{"formula": "Ca-La-Ir compound CaLa2Ir9", "sg": "R-3m, rhombohedral", "xc": "r2SCAN", "conventional cell volume (hexagonal axes) [Å³]": 659.2, "number of atoms in the cell": 36, "volume per atom [Å³]": 18.31}
{"formula": "Au2K2STe", "sg": "P-62m, hexagonal", "xc": "PBE", "cell volume [Å³]": 573.5, "number of formula units Z": 3, "volume per atom [Å³]": 31.86}
{"formula": "CaGe2Li4Mg2N6", "sg": "P-1, triclinic", "xc": "r2SCAN", "unit cell volume [Å³]": 167.6, "number of atoms in the cell": 15}
{"formula": "gamma-BrCu", "xc": "MACE-MPA-0 (machine-learned potential)", "volume of the conventional unit cell (Z = 4) [Å³]": 189.8}
{"formula": "Ba-Ag-Bi compound Ba2AgBi", "sg": "Fm-3m, cubic", "xc": "r2SCAN", "cell volume (Z = 4) [Å³]": 597.0}
{"formula": "Sn2MnTe4 (tin manganese telluride)", "sg": "C2/m, monoclinic", "xc": "MACE-MPA-0 (machine-learned potential)", "unit cell volume (14 atoms) [Å³]": 433.2}
{"formula": "FPb2S2Tl", "sg": "I4/mmm, tetragonal", "xc": "rev-vdW-DF2", "conventional cell volume (Z = 2) [Å³]": 304.6}
{"formula": "CClF3", "sg": "Cmc2_1, orthorhombic", "xc": "BEEF-vdW", "unit cell volume [Å³]": 338.7, "number of atoms in the cell": 20}
{"formula": "LaCuSe2", "sg": "P63/mmc", "xc": "r2SCAN", "unit cell volume (Z = 2) [Å³]": 267.6}
{"formula": "ZrPtS4 (zirconium platinum sulfide)", "sg": "P-1, triclinic", "xc": "MACE-MPA-0+D3(BJ) (machine-learned potential)", "unit cell volume (24 atoms) [Å³]": 487.8}
{"formula": "Pa4Ge3", "sg": "I-43d", "xc": "r2SCAN", "unit-cell volume [Å³]": 658.8, "number of formula units Z": 4}
{"formula": "PbSe (lead selenide)", "sg": "Cmcm, orthorhombic", "xc": "HSE06+D3", "cell volume (8 atoms) [Å³]": 215.8}
{"formula": "C14H30N8O4Pt", "sg": "P-1, triclinic", "xc": "r²SCAN+rVV10", "volume of the conventional unit cell (57 atoms) [Å³]": 450.9}
{"formula": "high quartz (O2Si)", "xc": "BKS (force field)", "unit cell volume (Z = 3) [Å³]": 124.3}
{"formula": "HfZrN2", "sg": "P3m1", "xc": "PBE", "volume of the conventional unit cell [Å³]": 190.5, "number of formula units Z": 4}
{"formula": "ordered Sr0.5Ca0.5O", "sg": "R-3m, rhombohedral", "xc": "PBE", "unit cell volume (hexagonal axes) [Å³]": 192.7, "number of atoms in the cell": 12}
{"formula": "Li-Pt-Ga compound LiPtGa", "sg": "P6_3/mmc, hexagonal", "xc": "optB88-vdW", "cell volume V [Å³]": 89.79, "number of atoms in the cell": 6, "volume per atom [Å³]": 14.96}
{"formula": "Hg2OS", "sg": "P1", "xc": "r²SCAN+rVV10", "cell volume V [Å³]": 344.6, "number of atoms in the cell": 16}
{"formula": "B3N6NaPb2Sr2", "sg": "Fmmm, orthorhombic", "xc": "r2SCAN", "cell volume (56 atoms) [Å³]": 862.4}
{"formula": "Sc-Ni-Zn compound ScNiZn", "sg": "Pnma, orthorhombic", "xc": "r2SCAN", "unit cell volume (Z = 4) [Å³]": 183.4}
{"formula": "PtS", "sg": "P42/mmc", "xc": "PBE", "volume of the conventional unit cell (4 atoms) [Å³]": 76.09, "volume per atom [Å³]": 19.02}
{"formula": "Ti-Mo compound Ti2Mo", "sg": "I4/mmm, tetragonal", "xc": "PBEsol", "unit cell volume (Z = 2) [Å³]": 95.40}
{"formula": "B6P", "sg": "R-3m, rhombohedral", "xc": "WC", "unit cell volume (hexagonal axes) [Å³]": 365.3, "number of atoms in the cell": 42, "volume per atom [Å³]": 8.697}
{"formula": "Ti-Mo-Ru compound Ti2MoRu", "sg": "Fm-3m, cubic", "xc": "rSCAN", "unit cell volume (Z = 4) [Å³]": 239.3, "volume per atom [Å³]": 14.96}